According to r²SCAN+U, Sr2Co(SeO3)3 in P-1 (at 300 K) has a frequency below which heat is carried (50%) of 38 cm-1 and a frequency below which heat is carried (90%) of 114 cm-1.
At the r²SCAN+U level, Ca2V3O8 in C2/m (at 300 K) shows a frequency below which heat is carried (50%) of 73 cm-1 and a frequency below which heat is carried (90%) of 204 cm-1.
According to r2SCAN meta-GGA, Ba3MgSi2O8 in P-3 (at 300 K) has a frequency below which heat is carried (90%) of 399 cm-1.
At the r2SCAN meta-GGA level, In2O3 in Pbcn (at 600 K) shows a frequency below which heat is carried (50%) of 63 cm-1 and a frequency below which heat is carried (90%) of 169 cm-1.
According to r2SCAN meta-GGA, perovskite YGaO3 in Pnma (at 600 K) has a frequency below which heat is carried (50%) of 77 cm-1 and a frequency below which heat is carried (90%) of 276 cm-1.
According to r2SCAN meta-GGA, monoclinic lanthanum tantalate in P21/c (at 600 K) has a frequency below which heat is carried (50%) of 72 cm-1 and a frequency below which heat is carried (90%) of 383 cm-1.
At the r²SCAN+rVV10 level, ordered W0.5Mo0.5Te2 in P-6m2 (at 600 K) shows a frequency below which heat is carried (50%) of 50 cm-1 and a frequency below which heat is carried (90%) of 90 cm-1.
According to r2SCAN meta-GGA, CsSbO2 in C2/c (at 300 K) has a frequency below which heat is carried (50%) of 43 cm-1 and a frequency below which heat is carried (90%) of 329 cm-1.
According to r²SCAN+rVV10, Ag3NbTe2S2 in Cmm2 (at 300 K) has a frequency below which heat is carried (50%) of 19 cm-1 and a frequency below which heat is carried (90%) of 47 cm-1.
At the r2SCAN meta-GGA level, CdBeO2 in I-42d (at 300 K) shows a frequency below which heat is carried (50%) of 56 cm-1 and a frequency below which heat is carried (90%) of 319 cm-1.
At the r2SCAN meta-GGA level, Zr2Pd2InSb in I-42d (at 300 K) shows a frequency below which heat is carried (50%) of 58 cm-1 and a frequency below which heat is carried (90%) of 141 cm-1.
At the r2SCAN meta-GGA level, ScVCo2Sb2 in Pmn21 (at 600 K) shows a frequency below which heat is carried (50%) of 69 cm-1 and a frequency below which heat is carried (90%) of 142 cm-1.
According to r²SCAN+rVV10, Sr4OBr6 in P63mc (at 600 K) has a frequency below which heat is carried (50%) of 28 cm-1 and a frequency below which heat is carried (90%) of 103 cm-1.
According to r2SCAN meta-GGA, CoSF in P2/m (at 600 K) has a frequency below which heat is carried (50%) of 90 cm-1 and a frequency below which heat is carried (90%) of 211 cm-1.
According to r2SCAN meta-GGA, Al4C2SeS in I-4 (at 300 K) has a frequency below which heat is carried (50%) of 92 cm-1 and a frequency below which heat is carried (90%) of 237 cm-1.
At the r2SCAN meta-GGA level, beta-lanthanum scandium borate (at 300 K) shows a frequency below which heat is carried (50%) of 102 cm-1 and a frequency below which heat is carried (90%) of 282 cm-1.